DFT results

Crystal	Symmetry	System	Functional	Average volume per atom [Å³/atom]
La2PdAgZn4	Amm2	-	DFT (r2SCAN)	20
Zr3Fe8Zn	R3m	-	DFT (r2SCAN)	14
Zr4TaAl3	I4/mcm	-	DFT (PBEsol)	19
Pb2Sn4BeCdTe8	Fmmm	-	DFT (PBEsol)	30
La2ScSn2	P4/mbm	-	DFT (r2SCAN)	31
TmCrTeO6	P-31c	-	r²SCAN+U	12
La2Ni4InPb	Pmm2	1 + 1 superlattice	DFT (r2SCAN)	20
BiRuO4	C2/c	-	DFT (r2SCAN)	12